Calculated properties

r2SCAN meta-GGA gives Hg$_{19}$Rb$_5$ (space group I4/m, tetragonal) a total DOS at the Fermi energy calculated with SOC of 0.33 per eV per atom.
r2SCAN meta-GGA gives RhSbO4 (space group P21/c) an average volume of rhodium atoms by Bader partitioning of 11.8 Å3, an average volume of antimony atoms by Bader partitioning of 9.1 Å3 and an average volume of oxygen atoms by Bader partitioning of 11.6 Å3.
RPBE gives the Al$_2$Fe$_3$Si$_3$ (010) surface (space group P$\bar{1}$, triclinic) (remark: on (010), next to Al and Fe) an activation barrier E$_a$ for N$_2$(ads) dissociation calculated with the RPBE functional of 2.09 eV, a RPBE energy barrier for dissociative chemisorption of N$_2$(g) of 1.48 eV and a transition-state energy E$_{TS}$ for dissociative adsorption of N$_2$ with the RPBE functional of 1.48 eV.
r2SCAN+U gives CaO$_8$V$_4$ (space group C2/m, monoclinic) a stiffness coefficient c$_{11}$ of 233 GPa, a stiffness coefficient c$_{12}$ of 79.5 GPa, a stiffness coefficient c$_{13}$ of 34.6 GPa, a stiffness coefficient c$_{22}$ of 204 GPa, a stiffness coefficient c$_{23}$ of 34.4 GPa and a stiffness coefficient c$_{33}$ of 116 GPa.
r2SCAN meta-GGA gives Ir$_{12}$Mn$_3$Rh (space group P4/mmm, tetragonal) a Mn–Ir nearest-neighbor distance of 2.70 Å and a Rh–Ir nearest-neighbor distance of 2.70 Å.
r2SCAN meta-GGA predicts that CoSn3 (space group I41/acd) has a magnitude of m$_s$(Co) with SOC of 1.02 μB.
r2SCAN+rVV10 gives CdCsGdTe$_3$ (space group Cmcm, orthorhombic) a net magnetic moment μ of 0.00 Bohr magnetons per atom.
r2SCAN+D3(BJ) predicts that Br$_2$F$_2$Pt (space group Cmmm, orthorhombic) has a conduction-band effective mass of 0.64 m0.
HSE06 hybrid DFT predicts that N replacing O (N$_{O}$) in silver(III) oxide (space group Fdd2, orthorhombic) (at (0.02, 0.33, 0.12) on the 16b Wyckoff position) has a (0/+1) donor level above the valence band of 0.76 eV and a (0/+1) donor level below the conduction band of 0.99 eV.
DFT (PBEsol) predicts that Cu$_2$LuMg (space group Cmcm, orthorhombic) (remark: without LO-TO splitting) has a highest phonon wavenumber at q = 0 (without LO–TO splitting) of 246 1/cm.
r2SCAN meta-GGA predicts that AgCuO$_4$P (space group I$\bar{4}$, tetragonal) has a P–O nearest-neighbor distance of 1.55 Å, a Cu–O nearest-neighbor distance of 1.95 Å and an Ag–O nearest-neighbor distance of 2.37 Å.
r2SCAN meta-GGA gives C$_{16}$H$_{12}$N$_2$S$_4$ (space group P$\bar{1}$, triclinic) a r2SCAN band gap without spin-orbit coupling of 2.84 eV.
r2SCAN with HSE06 band edges predicts that Ni replacing Ge (Ni$_{Ge}$) in zinc-blende Ge$_{0.5}$Si$_{0.5}$ (remark: further charges may be stable) has a PL band width W(300 K) for electron capture by the 0 state of 0.23 eV.
r2SCAN meta-GGA predicts that shandite-type Pd$_3$S$_2$Tl$_2$ has a Pd c-axis RMS displacement at 298 K of 0.117 Å, a root mean square atomic displacement (Pd, ⊥ c, 298 K) of 0.109 Å, a Tl c-axis RMS displacement at 298 K of 0.125 Å, a root mean square atomic displacement (Tl, ⊥ c, 298 K) of 0.124 Å, a S c-axis RMS displacement at 298 K of 0.093 Å and a root mean square atomic displacement (S, ⊥ c, 298 K) of 0.117 Å.
r2SCAN meta-GGA predicts that the ordered inverse spinel magnesium gallate (110) surface (space group P4$_1$22, tetragonal) (outermost layer a half-occupied layer of Ga, subsurface MgGaO$_4$) has a surface energy γ of 1.36 J m⁻².
r2SCAN meta-GGA gives NbPtZr$_2$ (space group P4/mmm, tetragonal) a CIE L* of 83, a CIELAB a* of -1, a CIE 1976 b* coordinate of 6 and a C*$_{ab}$ of 6.
r2SCAN meta-GGA gives the (22$\bar{1}$) facet of lithiowodginite (LiO$_8$Ta$_3$) (outermost layer O, subsurface O, 2 O, O, O and LiTa$_3$, from the bulk band edges) a surface ionization energy of 8.01 eV.
r2SCAN meta-GGA gives CaNi$_2$Sb (space group R$\bar{3}$m, rhombohedral) an average volume of calcium atoms by Bader partitioning of 14.8 Å3, an average volume of nickel atoms by Bader partitioning of 17.5 Å3 and an average volume of antimony atoms by Bader partitioning of 28.0 Å3.
DFT (PBEsol) predicts that Y2AuGe (space group Amm2) (on the lattice of Y2PdGe) (remark: without LO-TO splitting) has a highest phonon wavenumber at q = 0 (without LO–TO splitting) of 207 1/cm.
HSE06 hybrid DFT predicts that CoHfNiSi$_2$ (space group I$\bar{4}$m2, tetragonal) has a lowest optical phonon frequency at Γ (imaginary shown as negative) of 134.1 1/cm.
r2SCAN+rVV10 gives CCoLa$_2$ (space group Immm, orthorhombic) an unscreened plasma frequency of 3.08 eV, an RMS Fermi velocity of 3.33 ×10⁵ m/s, a ρ·λ of 19.2 ×10⁻¹⁶ Ω m², a smallest intraband plasma frequency of 0.87 eV, a maximum plasma frequency of 4.53 eV and a resistivity × MFP along the best axis of 9.73 ×10⁻¹⁶ Ω m².
r2SCAN meta-GGA predicts that IrPtRh (space group P4/nmm, tetragonal) has a DOS at E$_F$ of 1.22 per eV per atom.
r2SCAN meta-GGA gives a sheet of Sr2CaI6 an ionization energy of 7.18 eV.
r2SCAN+rVV10 gives Br$_{10}$CuSc$_6$ (space group P$\bar{1}$, triclinic) a ⟨q$_{Bader}$⟩(Cu) of -2.45 e, a ⟨q$_{Bader}$⟩(Sc) of 1.64 e and a ⟨q$_{Bader}$⟩(Br) of -0.74 e.
r2SCAN meta-GGA predicts that the 193Ir Mössbauer spectrum of Cr2IrAl2B2 (space group Cmmm) has an Ir Mössbauer shift δ (w.r.t. Ir metal) of -0.35 mm/s.
In the lab, bulk NbRh (L1_0, P4/mmm) shows a band gap of 0 eV (a metal, no gap). HSE03 predicts that the NbRh (001) surface (space group P2/m, monoclinic) (18.0-Å-thick slab) has a computed bandgap energy of 0.00 eV.
r2SCAN meta-GGA predicts that CuGa$_5$In (space group P4/mmm, tetragonal) has an ε$_2$^inter(3 eV) of 6.6 and an ε$_2$^inter(5 eV) of 2.3.
HSE06 hybrid DFT predicts that perovskite europium manganite has a largest unsigned sphere-projected magnetic moment among europium sites of 6.08 μB and a largest unsigned sphere-projected magnetic moment among manganese sites of 3.38 μB.
r2SCAN meta-GGA gives tin-119 Mössbauer spectra of Ga$_5$In$_8$Sn (space group I$\bar{4}$, tetragonal) a chemical isomer shift of tin relative to SnO$_2$ or CaSnO$_3$ of 2.70 mm/s, a ΔE$_Q$(Sn) of -0.21 mm/s, an EFG tensor eigenvalue V$_{zz}$ for Sn of 2.55 ×10²¹ V/m² and a Sn quadrupolar asymmetry parameter η$_Q$ of 0.00.
r2SCAN+rVV10 gives Im-3m Na(110) on C2/c Nb2O5(111) a minimum distance across the interface d$_{min}$ of 2.22 Å and an interface dipole Δ of -1.57 eV.
HSE06 hybrid DFT gives W replacing Hf next to Ba replacing Hf (W$_{Hf}$–Ba$_{Hf}$) in monoclinic hafnia (space group P2$_1$/c, monoclinic) a μ$_{spin}$(q = +1) of 1 μB, a μ$_{spin}$(q = 0) of 0 μB, a μ$_{spin}$(q = -1) of 1 μB and a μ$_{spin}$(q = -2) of 2 μB.
r2SCAN shifted to the HSE06 gap predicts that STO (space group R$\bar{3}$c, rhombohedral) has a photon energy at which the direct absorption coefficient reaches 1 μm⁻¹ of 3.73 eV, a computed onset–gap separation (E$_{onset}$ − E$_{gap}$) of 0.32 eV, a photon energy at which the direct absorption coefficient reaches 10 μm⁻¹ of 4.05 eV, an absorption coefficient at 589 nm from direct transitions of 0.00 per μm and an ideal solar conversion efficiency of a 0.5 micron thick PV cell without phonon-assisted absorption of 0.5 %.